First-principles data

Crystal & Space group & Method & Result & expt. \\
\hline
NiMgO$_2$ & P4/mmm & r2SCAN+U & constant-volume heat capacity at 50 K 3.6 J/(mol K); constant-volume heat capacity at 100 K 22.0 J/(mol K); constant-volume heat capacity at 200 K 58.4 J/(mol K); constant-volume heat capacity at 298 K 76.8 J/(mol K); constant-volume heat capacity at 600 K 93.2 J/(mol K); constant-volume heat capacity at 1000 K 97.2 J/(mol K) & - \\
AlPdSc$_2$ & P4/mmm & r²SCAN & energy above the convex hull 38 meV/atom; E$_{coh}$ 4.61 eV atom⁻¹; density of states at the Fermi energy 0.41 per eV per atom; unrenormalised electronic heat capacity coefficient 3.84 mJ/(mol K²); D$_{calc}$ 4.97 g/cm3 & - \\
ZrMoP & P-62m & r²SCAN & vibrational contribution to the entropy at 50 K 3.0 J/(mol K); vibrational contribution to the entropy at 100 K 17.1 J/(mol K); vibrational contribution to the entropy at 200 K 49.5 J/(mol K); vibrational contribution to the entropy at 298 K 74.4 J/(mol K); vibrational contribution to the entropy at 600 K 123.6 J/(mol K); vibrational contribution to the entropy at 1000 K 161.1 J/(mol K) & - \\
α-B & R$\bar{3}$m & r²SCAN & constant-volume heat capacity at 50 K 0.1 J/(mol K); constant-volume heat capacity at 100 K 0.9 J/(mol K); constant-volume heat capacity at 200 K 5.4 J/(mol K); constant-volume heat capacity at 298 K 10.7 J/(mol K); constant-volume heat capacity at 600 K 19.4 J/(mol K); constant-volume heat capacity at 1000 K 22.7 J/(mol K) & B (β, R-3m): heat capacity = 11.1 J/(mol K) (298.15 K) \\